Calculated properties

When Al1 As1 Ge1 Sr2 (space group #11) is calculated with r2SCAN+rVV10, the electron effective mass m* is 0.48 m₀.

We ran HISS on As1 Cd4 Cs2 K2 P3 (space group #8) and found that its electron effective mass m* is 0.11 m₀.

We ran GGA-PBEsol on Hg3STe2 (space group C2) and found that its electron effective mass m* is 0.33 m₀.

We ran r²SCAN on calcium monophosphide (CaP) (space group #187) and found that its electron effective mass m* is 0.27 m₀.